Computed values

Q: What does r2SCAN with spin–orbit coupling give for holes in CaTe2O5 (P21/c) (remark: The holes are so heavy that they may hop rather than move in bands, which the calculation assumes)?
A: The highest power factor over relaxation time (300 K) is 5.7 ×10¹⁰ W/(m K² s).

Q: What does optPBE-vdW give for bismuth at the strontium position in LiSrP (No. 187) (on 1 of 8 sublattice sites) (remark: doubtful: it includes the strain energy of another functional's geometry)?
A: The substitution energy is 2.46 eV.

Task: estimate the r²SCAN result for C11b Ti2Pd (uniaxially strained by -2.25% along [100], zero transverse strain).
Answer: lowest optical phonon at the zone centre (negative if imaginary) 158.0 cm⁻¹

Task: estimate the r²SCAN result for CaCuGaGe2 (I-4m2).
Answer: interband ε2 (3 eV) 17 and interband ε2 (5 eV) 8.4

Q: What does r2SCAN+rVV10 give for ZnAl2Te4 (Fd-3m)?
A: The field gradient's asymmetry (Te) is 0.00.

Task: estimate the optB88-vdW result for PtCu2 (No. 12).
Answer: volume 13.3 Å³/atom

Task: estimate the r²SCAN result for Ba2F5 (No. 72).
Answer: electrons per atom (filled shells, Ba 5p) 5.9, band centre from the Fermi level (filled shells, Ba 5p) -8.43 eV, electrons per atom (filled shells, F 2p) 5.7 and band centre from the Fermi level (filled shells, F 2p) -1.36 eV

Q: What does HSE06 give for Sc2SnAs (No. 166)?
A: The lowest optical phonon at the zone centre (negative if imaginary) is 106.7 cm⁻¹.

Task: estimate the HSE06 result for nitrogen at the oxygen position in alpha-Ga4GeO8 (Wyckoff position 4i (0.11, 0, 0.7)).
Answer: zero phonon line (hole capture at charge -1) 2.65 eV, relaxation energy (hole capture at charge -1) 1.07 eV, mean phonon energy (hole capture at charge -1) 60 meV, lower bound on the Huang Rhys factor (hole capture at charge -1) 17.8, classical barrier to nonradiative capture (hole capture at charge -1) 0.58 eV and emission peak if radiative (hole capture at charge -1) 1.58 eV

Task: estimate the r2SCAN+rVV10 result for RbSrTaS4 (No. 11).
Answer: energy of formation -1.68 eV/atom

Q: What does HSE06 give for Ca2Sb (No. 139)?
A: The mean electron mass is 0.71 m_e.

Q: What does PET-OMAD-S (machine-learned potential) give for V2MoGe6 (No. 21)?
A: The bulk modulus is 152 GPa.

Task: estimate the r²SCAN result for Ti6CN (C2/m).
Answer: states at the Fermi level 0.66 per eV per atom

Task: estimate the r²SCAN result for V11Ru (Immm).
Answer: states at the Fermi level per eV per atom of its element (V 3d) 1.18 and states at the Fermi level per eV per atom of its element (Ru 4d) 0.33

Task: estimate the r2SCAN+rVV10 result for Pb2Np3S8 (No. 12).
Answer: mean Bader charge (Pb) 1.18 e, mean Bader charge (Np) 2.04 e and mean Bader charge (S) -1.06 e

Task: estimate the r²SCAN result for TlAgO(SeO4) (No. 15).
Answer: electrons per atom (filled shells, Se 4p) 1.4, band centre from the valence band top (filled shells, Se 4p) -6.31 eV, electrons per atom (filled shells, O 2p) 4.9 and band centre from the valence band top (filled shells, O 2p) -3.23 eV

Q: What does r2SCAN+D3(BJ) give for HfZrS3Se (No. 6) (ε_[001] = +1%, uniaxial)?
A: The lowest optical phonon at the zone centre (negative if imaginary) is 63.74 cm⁻¹.

Task: estimate the r²SCAN result for NaGaGe2O6 (No. 15).
Answer: isochoric specific heat at 298 K 0.550 J/(g K)

Q: What does HSE06 give for an interstitial carbon atom in a-Zr2Al2O7 (remark: this method missed its lab check; a learned potential made the glass)?
A: The standard deviation over sites of the vertical level above valence band (charge -2 to -1) is 0.29 eV, the standard deviation over sites of the vertical level above valence band (charge -3 to -2) is 1.18 eV, the standard deviation over sites of the vertical level above valence band (charge -3 to -4) is 0.49 eV and the standard deviation over sites of the vertical level above valence band (charge -4 to -3) is 0.55 eV.

Q: What does r²SCAN give for Sr2MgWO6 (No. 12)?
A: The energy above hull is 0.0 meV/atom, the cohesive energy is 6.05 eV/atom, the density is 6.43 g/cm³ and the formation energy with spin-orbit coupling is -3.013 eV/atom.

Task: estimate the r2SCAN+rVV10 result for Ag2HgSiTe4 (I-42m).
Answer: bulk over shear modulus 3.47, longitudinal sound speed 3.22 km/s, transverse sound speed 1.47 km/s, mean sound speed 1.65 km/s, Debye temperature 157 K and minimum lattice thermal conductivity 0.35 W/(m K)

Task: estimate the r2SCAN+rVV10 result for BaY4Ga4 (No. 59).
Answer: volume 27.8 Å³/atom

Task: estimate the DD-RSH-CAM result for S on As's site in Sr2Zn2As3 (C2/m) (site 4i at 0.35 0 0.71).
Answer: transition level above valence band (+1/0) 0.67 eV and transition level below conduction band (+1/0) 0.01 eV

Task: estimate the HSE06+D3(BJ) result for In2Ga2SSe3 (No. 6).
Answer: lowest optical phonon at the zone centre (negative if imaginary) 49.77 cm⁻¹

Q: What does r2SCAN+U give for BaMn4O8 (No. 87)?
A: The field gradient Vzz (Ba) is 19.0 ×10²¹ V/m², the field gradient's asymmetry (Ba) is 0.00, the quadrupole coupling size (Ba) is 108 MHz, the highest NQR line (Ba) is 54.2 MHz, the field gradient Vzz (Mn) is 1.27 ×10²¹ V/m² and the field gradient's asymmetry (Mn) is 0.59.

Q: What does r2SCAN+rVV10 give for Ag3CuIn4Te8 (No. 81)?
A: The highest phonon frequency is 180 cm-1, the highest longitudinal phonon frequency at gamma is 180 cm-1, the mean phonon frequency is 106 cm-1, the Debye temperature of the mean phonon frequency is 203 K, the widest phonon gap is 0 cm-1 and the zero point energy is 19.7 meV/atom.

Task: estimate the r2SCAN+rVV10 result for Ca2SnBi (P4/mmm).
Answer: states at Fermi level with spin-orbit coupling 0.39 per eV per atom

Q: What does optB88-vdW give for spinel CdIn2O4?
A: The lattice constant a is 9.274 Å.
In experiments on it, a = 9.167 Å (spinel).

Task: estimate the r2SCAN+rVV10 result for C11H8HgI3N3O (C2/m).
Answer: field gradient Vzz (O) -15.5 ×10²¹ V/m², quadrupole coupling size (O) 9.60 MHz and highest NQR line (O) 2.87 MHz

Task: estimate the PBEsol result for ReAlSn (No. 107).
Answer: lowest optical phonon at the zone centre (negative if imaginary) 153.1 cm⁻¹

Q: What does r²SCAN give for Pd5AlSn (No. 123)?
A: The field gradient Vzz (Al) is -0.37 ×10²¹ V/m², the field gradient's asymmetry (Al) is 0.00, the quadrupole coupling size (Al) is 1.32 MHz, the highest NQR line (Al) is 0.395 MHz, the field gradient Vzz (Sn) is -3.07 ×10²¹ V/m² and the field gradient's asymmetry (Sn) is 0.00.

Q: What does r2SCAN+U give for CrP4O11 (No. 14)?
A: The density is 2.77 g/cm³.